When tetragonal SrZrN2 in I-42d is calculated with r2SCAN shifted to the HSE06 gap, the refractive index at 589 nm (E ⊥ c) is 2.53 and the nc(589 nm) is 2.45.
We ran r2SCAN+rVV10 shifted to the HSE06 gap on monoclinic C14H13IN2O5 in Cc and found that its refractive index at 589 nm at 7° to the c axis is 1.69, its refractive index n along [010] at λ = 589 nm is 1.87 and its principal refractive index at 589 nm (axis close to the bc-plane normal) is 1.90.
We ran r2SCAN+rVV10 shifted to the HSE06 gap on triclinic AgTa2F12 in P-1 and found that its refractive index at 589 nm at 40° to the c axis is 1.54, its refractive index at 589 nm in a direction 13° from the b axis is 1.63 and its real part of the refractive index at 589 nm with the electric field 50° off the a axis is 1.64.
We ran r2SCAN shifted to the HSE06 gap on monoclinic InS2BrO8 in C2/m and found that its refractive index n along [010] at λ = 589 nm is 1.56, its refractive index at 589 nm at 20° to the c axis is 1.57 and its real part of the refractive index at 589 nm with the electric field 35° off the a axis is 1.84.
When monoclinic FeAsP in P21/c is calculated with r2SCAN shifted to the HSE06 gap, the real part of the refractive index at 589 nm with the electric field 6° off the a axis is 4.44, the RI at 589 nm (close to the ab-plane normal) is 4.67 and the refractive index n along [010] at λ = 589 nm is 5.24.
We ran r2SCAN shifted to the HSE06 gap on orthorhombic TlRa2Cu2CmO7 in Pmm2 and found that its refractive index na at 589 nm is 2.73, its refractive index n along [010] at λ = 589 nm is 2.24 and its nc(589 nm) is 2.73.
We ran r2SCAN shifted to the HSE06 gap on monoclinic YScGe2O7 in C2 and found that its refractive index at 589 nm at 8° to the c axis is 1.80, its refractive index n along [010] at λ = 589 nm is 1.83 and its principal refractive index at 589 nm (axis close to the bc-plane normal) is 1.84.
We ran r2SCAN+U shifted to the HSE06 gap on orthorhombic BiCdFeO4 in Cmcm and found that its refractive index na at 589 nm is 2.33, its refractive index n along [010] at λ = 589 nm is 2.44 and its nc(589 nm) is 2.41.
When monoclinic Na2TlRuCl8 in P2/m is calculated with r2SCAN+rVV10 shifted to the HSE06 gap, the real part of the refractive index at 589 nm with the electric field 37° off the a axis is 1.95, the refractive index at 589 nm at 39° to the c axis is 2.25 and the refractive index n along [010] at λ = 589 nm is 2.59.
We ran r2SCAN shifted to the HSE06 gap on rhombohedral Pr2ZnGeO6 in R-3 and found that its refractive index at 589 nm (E ⊥ c) is 2.10 and its nc(589 nm) is 2.04.
We ran r2SCAN shifted to the HSE06 gap on trigonal Na2LiIrH6 in P-3m1 and found that its refractive index at 589 nm (E ⊥ c) is 1.78 and its nc(589 nm) is 1.83.
When triclinic Y6CoCl10 in P-1 is calculated with r2SCAN+rVV10 shifted to the HSE06 gap, the refractive index at 589 nm in a direction 29° from the b axis is 1.92, the real part of the refractive index at 589 nm with the electric field 35° off the a axis is 2.22 and the refractive index at 589 nm at 47° to the c axis is 2.36.
When orthorhombic Gd2IrO6 in P212121 is calculated with r2SCAN shifted to the HSE06 gap, the refractive index na at 589 nm is 2.98, the refractive index n along [010] at λ = 589 nm is 2.83 and the nc(589 nm) is 2.77.
When beta-oxalic acid (C2H2O4) is calculated with r2SCAN+rVV10 shifted to the HSE06 gap, the refractive index n along [010] at λ = 589 nm is 1.58, the refractive index at 589 nm normal to the bc plane is 1.63 and the nc(589 nm) is 1.72.
We ran r2SCAN+U shifted to the HSE06 gap on trigonal KSrUBr6 in P-31c and found that its refractive index at 589 nm (E ⊥ c) is 1.76 and its nc(589 nm) is 1.74.
When monoclinic Bi3AsS6 in P21/m is calculated with r2SCAN+rVV10 shifted to the HSE06 gap, the refractive index at 589 nm at 4° to the c axis is 3.59, the principal refractive index at 589 nm (axis close to the bc-plane normal) is 3.97 and the refractive index n along [010] at λ = 589 nm is 4.36.
We ran r2SCAN+rVV10 shifted to the HSE06 gap on TlScGeBr6 in P312 and found that its refractive index at 589 nm (E ⊥ c) is 2.25 and its nc(589 nm) is 2.16.
We ran r2SCAN+U shifted to the HSE06 gap on monoclinic Mn2Ti2O7 in C2/m and found that its refractive index n along [010] at λ = 589 nm is 2.20, its refractive index at 589 nm at 18° to the c axis is 2.20 and its real part of the refractive index at 589 nm with the electric field 12° off the a axis is 4.46.
We ran r2SCAN+U shifted to the HSE06 gap on monoclinic LiCeO2 in P21/c and found that its refractive index n along [010] at λ = 589 nm is 2.04, its refractive index at 589 nm normal to the bc plane is 2.04 and its nc(589 nm) is 2.08.
We ran r2SCAN+rVV10 shifted to the HSE06 gap on monoclinic CrPSe3S in C2/m and found that its nc(589 nm) is 2.82, its refractive index n along [010] at λ = 589 nm is 3.54 and its refractive index na at 589 nm is 3.73.
When tavorite LiCo(SO4)F is calculated with r2SCAN+U shifted to the HSE06 gap, the refractive index at 589 nm at 16° to the c axis is 1.62, the real part of the refractive index at 589 nm with the electric field 38° off the a axis is 1.63 and the refractive index at 589 nm in a direction 33° from the b axis is 1.63.
We ran r2SCAN+rVV10 shifted to the HSE06 gap on triclinic CdBrCl2 in P-1 and found that its RI at 589 nm (close to the ab-plane normal) is 1.74, its real part of the refractive index at 589 nm with the electric field 12° off the a axis is 1.77 and its refractive index at 589 nm in a direction 14° from the b axis is 1.93.
We ran r2SCAN shifted to the HSE06 gap on orthorhombic La2CuAsS5 in Cmc21 and found that its refractive index na at 589 nm is 4.37, its refractive index n along [010] at λ = 589 nm is 4.11 and its nc(589 nm) is 4.05.
We ran r2SCAN shifted to the HSE06 gap + SOC on Cs4AtCl3 in Cmmm and found that its refractive index na at 589 nm is 1.69, its refractive index n along [010] at λ = 589 nm is 1.68 and its nc(589 nm) is 1.68.
We ran r2SCAN shifted to the HSE06 gap + SOC on monoclinic BiSnF5 in Cm and found that its real part of the refractive index at 589 nm with the electric field 10° off the a axis is 1.87, its RI at 589 nm (close to the ab-plane normal) is 1.91 and its refractive index n along [010] at λ = 589 nm is 1.94.
When monoclinic NaTlMnBr4 in P21/m is calculated with r2SCAN+U+rVV10 shifted to the HSE06 gap, the refractive index n along [010] at λ = 589 nm is 1.92, the real part of the refractive index at 589 nm with the electric field 7° off the a axis is 1.96 and the RI at 589 nm (close to the ab-plane normal) is 2.02.
When monoclinic CsLaW2O8 in C2/c is calculated with r2SCAN shifted to the HSE06 gap, the refractive index at 589 nm at 56° to the c axis is 2.07, the real part of the refractive index at 589 nm with the electric field 16° off the a axis is 2.11 and the refractive index n along [010] at λ = 589 nm is 2.12.
We ran r2SCAN+rVV10 shifted to the HSE06 gap on monoclinic Cs3Y2NpTe6 in C2/m and found that its RI at 589 nm (close to the ab-plane normal) is 2.56, its real part of the refractive index at 589 nm with the electric field 33° off the a axis is 2.77 and its refractive index at 589 nm in a direction 33° from the b axis is 3.00.
We ran r2SCAN+rVV10 shifted to the HSE06 gap on monoclinic C2H3MnN9O in P21/c and found that its real part of the refractive index at 589 nm with the electric field 19° off the a axis is 1.60, its refractive index n along [010] at λ = 589 nm is 1.90 and its refractive index at 589 nm at 45° to the c axis is 1.93.
When C14H20ClN in P21 is calculated with r2SCAN+rVV10 shifted to the HSE06 gap, the real part of the refractive index at 589 nm with the electric field 19° off the a axis is 1.67, the refractive index n along [010] at λ = 589 nm is 1.71 and the refractive index at 589 nm at 31° to the c axis is 1.76.
When monoclinic YAtCl2 in C2/m is calculated with r2SCAN+rVV10 shifted to the HSE06 gap, the real part of the refractive index at 589 nm with the electric field 40° off the a axis is 1.89, the refractive index at 589 nm at 50° to the c axis is 2.04 and the refractive index n along [010] at λ = 589 nm is 2.04.
We ran r2SCAN shifted to the HSE06 gap on tetragonal CaSeO4 in I41/amd and found that its refractive index at 589 nm (E ⊥ c) is 1.70 and its nc(589 nm) is 1.78.